Calculated properties

- PbGeS3 (P21/c): HSE06 calculated direct gap Eg^dir 2.88 eV, bandgap calculated with spin–orbit coupling (SOC) 2.63 eV, calculated smallest direct gap including spin–orbit coupling (SOC) 2.65 eV; vs measured: band gap 2.57 eV (monoclinic), band gap 2.4 eV (monoclinic)
- SrBiBS4 (C2/m): r2SCAN+rVV10 calculated direct gap Eg^dir 2.09 eV, bandgap calculated with spin–orbit coupling (SOC) 1.65 eV
- actinium zinc protactinium nitride (AcZnPa2N5) (I4/mcm): HSE06 calculated direct gap Eg^dir 1.64 eV, bandgap calculated with spin–orbit coupling (SOC) 1.42 eV, calculated smallest direct gap including spin–orbit coupling (SOC) 1.65 eV
- AuSCl (P-1): HSE06+D3 calculated direct gap Eg^dir 1.42 eV, crystallographic density Dx 6.33 g/cc, E_compound − E_competing phases 2 meV atom⁻¹
- ordered Rb0.5K0.5AuF4 (I-4): HSE06 calculated direct gap Eg^dir 4.72 eV, bandgap calculated with spin–orbit coupling (SOC) 4.41 eV, calculated smallest direct gap including spin–orbit coupling (SOC) 4.48 eV
- WMo2O8 (C2/m): HSE06 calculated direct gap Eg^dir 0.55 eV
- Cs2HgIBr3 (P21/m): HSE06 calculated direct gap Eg^dir 3.35 eV, bandgap calculated with spin–orbit coupling (SOC) 3.13 eV, calculated smallest direct gap including spin–orbit coupling (SOC) 3.13 eV
- Sr2NdSbO6 (P21/c): GW (G0W0@r2SCAN) (remark: 4f levels left out) calculated direct gap Eg^dir 6.35 eV, QP renormalization factor Z_VBM 0.77, quasiparticle weight at the conduction band minimum 0.84, bandgap calculated with spin–orbit coupling (SOC) 6.19 eV, calculated smallest direct gap including spin–orbit coupling (SOC) 6.35 eV